With r2SCAN, we obtain for Ir3La3Sb4 [I-43d] an electric field gradient Vzz at La of 8.99 ×10²¹ V/m², a η of the EFG at La of 0.00, an unsigned quadrupole coupling constant (QCC) of La of 44.8 MHz, a max. NQR freq. (La) of 9.60 MHz, an electric field gradient Vzz at Sb of -8.16 ×10²¹ V/m² and a η of the EFG at Sb of 0.00.
With HSE06 with spin-orbit coupling, we obtain for Zn3HgTe4 [I-42m] a calculated band gap Eg of 1.33 eV.
With r2SCAN shifted to the HSE06 gap, we obtain for VCu3TeS3 [R3m] a refractive index perpendicular to the c axis at 589 nm of 3.50 and an index of refraction along c at a wavelength of 589 nm of 3.76.
Calculations on Nb3In deposited on amorphous HfO2 with r2SCAN (remark: a learned potential made the glass; this method failed a lab check: effective work function on HfO₂) yield a Φm,eff of 3.802 eV.
Calculations on Al on Zr's site in Mg4ZrN4 [P-1] with r2SCAN with HSE06 band edges yield an ε(0/-) − Ev of 0.80 eV and an Ec − ε(0/-) of 1.61 eV.
Calculations on Cr3SeI6Br [P3m1] with r2SCAN+U+rVV10 yield a Curie temperature TC of 81 K, a T_MFA of 342 K, an asymptotic Curie temperature of 342 K and a total magnon bandwidth W_mag of 88 meV.
Calculations on thortveitite-type cadmium pyrovanadate with HSE06 yield a formation enthalpy of -2.04 eV per atom.
With r2SCAN, we obtain for Sr2Ag3Au [Cm] a L* of 83, an a* value of -3, a CIE 1976 b* coordinate of 1 and a C* (CIELAB color) of 3.
Calculations on MnNb3O6 [P6_322] with MACE-MPA-0 (machine-learned potential) yield a softest optical mode frequency at q = 0 (negative if unstable) of 34.43 cm⁻¹.
With r2SCAN, we obtain for SnAg3Ba4 [Pmm2] an elastic tensor component C11 of 39.3 GPa, an elastic tensor component C12 of 16.3 GPa, an elastic tensor component C13 of 18.2 GPa, an elastic tensor component C22 of 45.8 GPa, an elastic tensor component C23 of 16.2 GPa and an elastic tensor component C33 of 34.3 GPa.
With r2SCAN, we obtain for the CdCuAgSiSe4(102) surface [I-4] an E_surf of 0.40 J/m2.
With r2SCAN and PBEsol+U, we obtain for MnBiS2Br [C2/m] a frequency of the strongest IR mode of 128 cm⁻¹, a highest infrared intensity among the vibrational modes of 862 km/mol, a total IR intensity of 2201 km/mol and a wavenumber of the highest-lying longitudinal polar phonon of 311 cm⁻¹.
Calculations on C7H7NO [P2_1/c] with r2SCAN+rVV10 yield a convex hull distance ΔE_hull of 192 meV per atom, a cohesive energy Ec of 5.02 eV per atom and a mass density of 1.44 g/cm3.
With r2SCAN, we obtain for Sr3MgZn3 [Cmcm] a K of 28.0 GPa.
Calculations on Sn2Ti5P2 [Cmce] with r2SCAN yield an Im ε_inter at ħω = 0.5 eV of 60, an Im ε_inter at ħω = 0.75 eV of 53, an Im ε_inter at ħω = 1 eV of 47, an Im ε_inter at ħω = 1.25 eV of 33, an Im ε_inter at ħω = 1.5 eV of 25 and an Im ε_inter at ħω = 2 eV of 17.
With r2SCAN+rVV10 shifted to the HSE06 gap, we obtain for C10H6O2S2 [P2_1/c] a direct absorption onset at α = 1 μm⁻¹ of 2.93 eV, a calculated onset–gap separation (E_onset − E_gap) of 0.12 eV, a direct absorption onset at α = 10 μm⁻¹ of 2.95 eV, an α_direct at λ = 589 nm of 0.00 per μm and a limiting efficiency of a 0.5-micrometre-thick solar cell based on the direct absorption spectrum of 5.2 %.
With r2SCAN, we obtain for AlAgCa6 [I4/mmm] a shear modulus of elasticity of 14.8 GPa, an elastic modulus (E) of 36.9 GPa, a Poisson ratio (ν) of 0.25, a mass density of 2.28 g/cm3, a K of 24.2 GPa and a Ranganathan–Ostoja-Starzewski anisotropy index of 0.70.
With r2SCAN+rVV10, we obtain for SrBaAs2 [P-62m] (temp. 300 K) a lattice component of thermal conductivity (κl) of 3.1 W m⁻¹ K⁻¹, a κL (isotopically pure) of 3.1 W m⁻¹ K⁻¹, a lattice thermal conductivity at a crystallite size of 100 nm of 2.2 W m⁻¹ K⁻¹, a lattice contribution to the thermal diffusivity of 2.5 mm²/s, a heat capacity at constant volume (Cv) of 1.21 MJ/(m³ K) and a heat-capacity-weighted anharmonic phonon linewidth as a percentage of frequency of 1.6.
With r2SCAN, we obtain for Ca3Rh4Ge4 [I-43m] a shear modulus of elasticity of 41.2 GPa, an elastic modulus (E) of 110 GPa, a Poisson ratio (ν) of 0.34, a mass density of 6.32 g/cm3, a K of 112 GPa and a Ranganathan–Ostoja-Starzewski anisotropy index of 0.04.
Calculations on NiRhAs [P4/nmm] with r2SCAN + SOC (remark: The undoped crystal's own electrons and holes change the coefficient by 10 μV/K or more up to 10²¹ per cm³ at 300 K, up to 10²¹ at 600 K and up to 10²¹ at 900 K, and the second set's often at heavier doping and lower temperature too. Those values, of which some even have their sign reversed, hang on the overlap, and on giving electrons and holes the same relaxation time. r2SCAN can close a real gap. HSE06 gives these bands no gap) yield an intrinsic σ/τ along the a axis at 300 K of 240 ×10¹⁸ per Ω m s, an intrinsic σ/τ along the a axis at 600 K of 240 ×10¹⁸ per Ω m s, an intrinsic σ/τ along the a axis at 900 K of 240 ×10¹⁸ per Ω m s, an undoped electrical conductivity over relaxation time along the c axis at 300 K of 170 ×10¹⁸ per Ω m s, an undoped electrical conductivity over relaxation time along the c axis at 600 K of 170 ×10¹⁸ per Ω m s and an undoped electrical conductivity over relaxation time along the c axis at 900 K of 170 ×10¹⁸ per Ω m s.
With r2SCAN+rVV10 with HSE06 band edges, we obtain for V_{Al} in AlGaTe2 [P-6m2] (growth conditions giving the lowest defect formation energy) an E_form (EF at midgap) of 1.34 eV.
Calculations on Tl2GeCl2F4 [C2/m] with r2SCAN+rVV10 yield a calculated band gap Eg of 3.94 eV.
Calculations on CdAg2Na2Cl6 [C2/m] with HSE06 yield a calculated minimum direct band gap of 4.01 eV and a calculated E_gap with SO coupling of 3.75 eV.
Calculations on Hf2Te3 [P2_1/m] with r2SCAN+rVV10 yield a real permittivity ε′ at 633 nm of 8.0 and a dielectric loss factor ε″ at 633 nm wavelength of 8.8.